Calculated properties

cubic Ba2PbBiO6 [Fm-3m, cubic] by r2SCAN -> cell volume V 650.0 Å³, number of atoms in the cell 40
monoclinic In3GaSe4 [Cm, monoclinic] by MACE-MPA-0+D3(BJ) (machine-learned potential) -> unit cell volume 461.7 Å³, number of formula units Z 2
orthorhombic SrPdNiAl5 [Imm2, orthorhombic] by HSE06 -> unit cell volume 290.6 Å³, number of formula units Z 2
TiRuTeO7 [P21] by r²SCAN+rVV10 -> cell volume V (40 atoms) 430.8 Å³
tetragonal In4AsPSb2 [I-4, tetragonal] by LDA -> unit cell volume (16 atoms) 474.3 Å³
monoclinic Sr3Ge3Si [C2/m, monoclinic] by r2SCAN -> unit-cell volume (Z = 4) 743.7 Å³, volume per atom 26.56 Å³
Ta5Ni [C2/m] by r²SCAN+rVV10 -> unit cell volume (12 atoms) 200.4 Å³
fluorite-type CoSi2 [Fm-3m] by PBE -> volume of the conventional unit cell 155.0 Å³, number of atoms in the cell 12
VMo2B6 [R-3m] by PET-OMAD-S (machine-learned potential) -> unit-cell volume (hexagonal axes, Z = 3) 224.8 Å³, volume per atom 8.327 Å³
SiGe [I213] by PET-OMat-S (machine-learned potential) -> cell volume 318.9 Å³, number of formula units Z 8
tetragonal Y2Ni4RuGe3 [P-4m2, tetragonal] by r2SCAN -> unit-cell volume (10 atoms) 157.7 Å³, volume per atom 15.77 Å³
orthorhombic YIn2AlN4 [Cmmm, orthorhombic] by LDA -> unit-cell volume 186.3 Å³, number of atoms in the cell 16
tetragonal YCuGa5 [P4/mmm, tetragonal] by r²SCAN-L -> cell volume (7 atoms) 125.7 Å³
CdPdPtGe2 [I-4m2] by HSE12 -> volume of the unit cell (10 atoms) 182.6 Å³
tetragonal La2CoAuC [P4/mmm, tetragonal] by MACE-MPA-0 (machine-learned potential) -> unit-cell volume (Z = 1) 104.2 Å³
V2CSb [P63/mmc] by r2SCAN -> unit cell volume 108.4 Å³, number of formula units Z 2, volume per atom 13.55 Å³
orthorhombic Zr2TiRh3 [Immm, orthorhombic] by r2SCAN -> conventional cell volume (Z = 2) 203.8 Å³
rhombohedral PtHgF6 [R-3, rhombohedral] by PET-OMat-S (machine-learned potential) -> unit-cell volume (hexagonal axes, 24 atoms) 366.8 Å³
rhombohedral LiMoN2 [R3m, rhombohedral] by vdW-DF3-opt2 -> volume of the unit cell (hexagonal axes) 114.6 Å³, number of formula units Z 3
hexagonal Ge2TeSe [P6_3mc, hexagonal] by r²SCAN+rVV10 -> unit-cell volume 208.0 Å³, number of formula units Z 2
FeO [P42/mmc] by r²SCAN+rVV10 -> cell volume (4 atoms) 45.36 Å³
cubic YH3 by PET-OMat-S (machine-learned potential) -> cell volume V (16 atoms) 138.1 Å³
monoclinic Rh3SbTe5 [Cm, monoclinic] by r²SCAN+rVV10 -> unit cell volume (Z = 2) 424.3 Å³
monoclinic GeCSn6 [Cm, monoclinic] by PET-OMat-S (machine-learned potential) -> unit cell volume 468.8 Å³, number of atoms in the cell 16, volume per atom 29.30 Å³